Computed values

Formula  Symmetry  Theory  Result  measured
VRuSi  F-43m  PET-OMAD-S (machine-learned potential)  lowest zone-centre optic mode frequency (negative when imaginary) 233.7 cm^-1; directionally averaged linear coefficient of thermal expansion (CTE) at room temperature 8.210 ×10⁻⁶ K⁻¹; heat-capacity-weighted average of the mode Grüneisen parameters at room temperature 1.995; isobaric heat capacity at room temperature 68.76 J/(mol K); absolute entropy at 298.15 K 82.53 J/(mol K)  -
tetragonal YAu2  #139  PBEsol  lowest zone-centre optic mode frequency (negative when imaginary) 79.67 cm^-1; directionally averaged linear coefficient of thermal expansion (CTE) at room temperature 13.25 ×10⁻⁶ K⁻¹; α⊥c(300 K) 14.88 ×10⁻⁶ K⁻¹; linear thermal expansion coefficient parallel to the c axis at room temperature 9.990 ×10⁻⁶ K⁻¹; heat-capacity-weighted average of the mode Grüneisen parameters at room temperature 2.233; isobaric heat capacity at room temperature 75.72 J/(mol K)  -
tetragonal tantalum arsenide (TaAs)  #109  PBEsol  lowest zone-centre optic mode frequency (negative when imaginary) 125.3 cm^-1; directionally averaged linear coefficient of thermal expansion (CTE) at room temperature 5.998 ×10⁻⁶ K⁻¹; heat-capacity-weighted average of the mode Grüneisen parameters at room temperature 1.513; isobaric heat capacity at room temperature 46.70 J/(mol K); absolute entropy at 298.15 K 60.24 J/(mol K)  -
cassiterite (tin dioxide) (SnO2)  -  PET-OMAD-S (machine-learned potential)  lowest zone-centre optic mode frequency (negative when imaginary) 49.04 cm^-1; directionally averaged linear coefficient of thermal expansion (CTE) at room temperature 3.764 ×10⁻⁶ K⁻¹; α⊥c(300 K) 4.375 ×10⁻⁶ K⁻¹; linear thermal expansion coefficient parallel to the c axis at room temperature 2.540 ×10⁻⁶ K⁻¹; heat-capacity-weighted average of the mode Grüneisen parameters at room temperature 0.782; isobaric heat capacity at room temperature 56.85 J/(mol K)  linear thermal expansion coefficient = 4.32 10⁻⁶/K (tetragonal), linear thermal expansion coefficient = 4.3 10⁻⁶/K (in the basal plane, 300 to 680 K), linear thermal expansion coefficient = 3.7 10⁻⁶/K (rutile, along c), Grüneisen parameter = 0.88, heat capacity = 52.59 J/(mol K) (cassiterite, 298 K)